First-principles data

Within r2SCAN meta-GGA, rhombohedral La3MnNi8 in #160 is found to have an E_f of -0.23 eV/atom.
Within r²SCAN with HSE06 band edges, Be vacancy in BeGeN2 in I-42d is found to have a charge-state transition level (-2/-1) referenced to the VBM of 2.05 eV and a charge-state transition level (-2/-1) under the CBM of 2.41 eV.
tetragonal cupric oxide (CuO) in #131 was studied in DFT-LDA, where its density of electronic states g(E) within roughly 0.2 eV on either side of the Fermi level equals 0.553 states/eV per atom and its avg. Fermi velocity v_F equals 3.014 10⁵ m/s.
rhombohedral ScSbNi2O6 in #146 (-1% isotropic strain within the (11-20) plane) was studied in SevenNet-l3i5 (machine-learned potential) (remark: not the ground state), where its frequency of the lowest Γ-point optical mode (negative values denote imaginary frequencies) equals 156.6 cm-1.
Within r2SCAN meta-GGA, LaIrAl in Pnma (remark: metallic, and in good metals electrons carry most of the heat) is found to have a K/G of 3.97, a longitudinal elastic wave velocity (v_l) of 3.79 km/s, a transverse sound velocity of 1.65 km/s, a Debye-averaged speed of sound of 1.86 km/s, a Debye temperature θ_D of 201 K and a κ_min of 0.52 W m⁻¹ K⁻¹.
Within r2SCAN meta-GGA, orthorhombic Al3BC in #73 is found to have an E_f of -0.10 eV/atom.
YAgHfS4 in Imma (at 600 K) was studied in r2SCAN meta-GGA, where its phonon frequency at which cumulative κ_lat reaches 50% of the total equals 29 cm-1 and its phonon frequency at which cumulative κ_lat reaches 90% of the total equals 118 cm-1.
hexagonal La3PtAg2In3 in #189 was studied in r2SCAN meta-GGA, where its single-crystal elastic constant C11 equals 100 GPa, its single-crystal elastic constant C12 equals 47.0 GPa, its single-crystal elastic constant C13 equals 59.1 GPa, its single-crystal elastic constant C33 equals 98.0 GPa and its single-crystal elastic constant C44 equals 35.5 GPa.
CsRbAu2Te2Se4 in C2 (-0.5% uniaxial strain along [100]) was studied in r2SCAN meta-GGA, where its frequency of the lowest Γ-point optical mode (negative values denote imaginary frequencies) equals 13.67 cm-1, its direction-averaged optical dielectric constant equals 6.479 and its directionally averaged long-wavelength refractive index equals 2.545.
Within r2SCAN meta-GGA, orthorhombic AgCrSnSe4 in #74 is found to have an Ag RMS displacement per axis at 0 K of 0.047 Å, a Cr RMS displacement per axis at 0 K of 0.043 Å, a Sn RMS displacement per axis at 0 K of 0.039 Å and a Se RMS displacement per axis at 0 K of 0.042 Å.
Within r2SCAN meta-GGA, orthorhombic Ca2SiN2 in #64 is found to have an abs. cross section per particle volume (small sphere in water, 400–700 nm) of 4.3 μm²/μm³ and an abs. cross section per particle volume (small sphere in water, 700–1350 nm) of 13 μm²/μm³.
Ba4Ag6F19 in I23 was studied in r2SCAN meta-GGA, where its EFG V_zz (Ag) equals 15.4 ×10²¹ V/m², its quadrupole asymmetry parameter for silver equals 0.44, its EFG V_zz (Ba) equals -0.10 ×10²¹ V/m², its quadrupole asymmetry parameter for barium equals 0.00, its modulus of the barium nuclear quadrupole coupling e²Qq/h equals 0.576 MHz and its highest NQR transition frequency for Ba equals 0.288 MHz.
orthorhombic Ca2Ir3Sn5 in #36 was studied in r2SCAN meta-GGA, where its bulk resistivity times mean free path along the axis where the product is largest equals 53.2 ×10⁻¹⁶ Ω m².
rhombohedral AsCrF6 in #148 was studied in PET-OMat-S (machine-learned potential), where its compression modulus equals 30 GPa.
K2Pt (110) [Fm-3m] covered by SrHBr (001) [P4/nmm], lattice match 2 was studied in r²SCAN+rVV10, where its work of separation equals 0.276 J/m^2, its minimum interfacial distance equals 3.23 Å and its interface dipole (ID) equals 0.756 eV.
tetragonal YPdCuSn2 in #119 was studied in r2SCAN meta-GGA, where its CIE 1976 lightness equals 73, its color coordinate a* equals 2, its CIELAB b* equals 3 and its C*_ab equals 3.
Within r2SCAN meta-GGA, V3Ir2Pt3 in Immm is found to have a μ_0M of 0.064 T and a degree of spin polarisation at the Fermi energy of 19 %.
Au substituting for Ag in AgIn in P6/mmm (1 in 18) was studied in PET-MAD-S 1.6 (machine-learned potential), where its substitutional energy equals -0.41 eV.
Within r2SCAN meta-GGA, Ag3In2GaO6 in C2/m is found to have an electron effective mass of 0.32 m0.
wurtzite-kesterite copper zinc germanium sulfide was studied in r2SCAN meta-GGA, where its average volume per atom equals 18.6 Å^3/atom.
Within r²SCAN+rVV10, amorphous Hf0.75Si0.25O0.8N0.8 (remark: a learned potential made the glass; this method failed its lab check; its conductivities tend to be low) is found to have a harmonic (Allen-Feldman) thermal conductivity at 100 K of 0.360 W m⁻¹ K⁻¹, a harmonic (Allen-Feldman) thermal conductivity at 150 K of 0.488 W m⁻¹ K⁻¹, a harmonic (Allen-Feldman) thermal conductivity at 200 K of 0.588 W m⁻¹ K⁻¹, a harmonic (Allen-Feldman) thermal conductivity at 250 K of 0.665 W m⁻¹ K⁻¹, a harmonic (Allen-Feldman) thermal conductivity at 400 K of 0.798 W m⁻¹ K⁻¹ and a harmonic (Allen-Feldman) thermal conductivity at 500 K of 0.842 W m⁻¹ K⁻¹.
K2Rh2NpSe6 in C2/m was studied in r²SCAN+rVV10, where its convex hull distance ΔE_hull equals 31 meV per atom, its crystal binding energy relative to isolated atoms equals 4.24 eV/atom, its ρ equals 5.86 g cm⁻³ and its formation energy with SOC equals -1.092 eV/atom.
monoclinic C11H15FN2O5 in #5 was studied in r²SCAN+rVV10 shifted to the HSE06 gap, where its lowest photon energy with direct absorption coefficient α_dir ≥ 1 μm⁻¹ equals 4.34 eV, its calculated absorption edge offset above E_g equals 0.02 eV, its lowest photon energy with direct absorption coefficient α_dir ≥ 10 μm⁻¹ equals 4.41 eV, its α_direct at λ = 589 nm equals 0.00 per μm and its ideal solar conversion efficiency of a 0.5 micron thick PV cell without phonon-assisted absorption equals 0.0 %.
Within GLLB-SC, InAl3N4 in P3m1 (+2.4% biaxial strain in the (0001) plane, other dimensions held) is found to have a calculated minimum direct energy gap of 2.709 eV.